1. La₄NiO₈ (Cmmm, #65): r2SCAN meta-GGA energy above the hull (EAH) 53 meV per atom, atomization energy per atom 6.36 eV per atom, crystal density 6.88 g/cm^3
2. KLiRuF₆ (P312, #149): r2SCAN meta-GGA effective density of states in the valence band at room temperature 2.4e+21 cm^-3, energy distance to the opposite-spin VBM 0.75 eV
3. HfVO4 (I41md), (310) surface, ending in O over O and HfV, from the bulk band edges: r2SCAN+U CBM depth below vacuum 5.06 eV
4. cubic antiperovskite K₃AuO: r2SCAN meta-GGA crystal density 3.85 g/cm^3, energy above the convex hull of competing phases 12 meV per atom, atomization energy per atom 2.59 eV per atom